First-principles data

Within r2SCAN, monoclinic Ta3As (C2/c) is found to have an intraband plasma frequency of 1.88 eV, a r.m.s. Fermi speed of 2.13 ×10⁵ m/s, a figure of merit ρ0λ of 32.4 ×10⁻¹⁶ Ω m², a minimum plasma frequency of 1.64 eV, a plasma frequency along the direction where it is highest of 2.12 eV and a ρλ along the most favorable axis of 26.9 ×10⁻¹⁶ Ω m².
tetragonal Mg2AgBi (P4/mmm) was studied in r2SCAN, where its intraband plasma frequency equals 6.34 eV, its r.m.s. Fermi speed equals 11.4 ×10⁵ m/s, its figure of merit ρ0λ equals 14.7 ×10⁻¹⁶ Ω m², its minimum plasma frequency equals 5.61 eV, its plasma frequency along the direction where it is highest equals 6.67 eV and its ρλ along the most favorable axis equals 13.8 ×10⁻¹⁶ Ω m².
cubic ScNi3 (Pm-3m) was studied in r2SCAN, where its intraband plasma frequency equals 4.01 eV, its r.m.s. Fermi speed equals 3.18 ×10⁵ m/s, its figure of merit ρ0λ equals 12.6 ×10⁻¹⁶ Ω m² and its spin polarization of the current equals -5 %.
Within r2SCAN, tetragonal WPd9Zn2 (P4/mmm) is found to have an intraband plasma frequency of 3.24 eV, a r.m.s. Fermi speed of 3.13 ×10⁵ m/s, a figure of merit ρ0λ of 17.5 ×10⁻¹⁶ Ω m², a minimum plasma frequency of 2.24 eV, a plasma frequency along the direction where it is highest of 3.64 eV and a ρλ along the most favorable axis of 15.2 ×10⁻¹⁶ Ω m².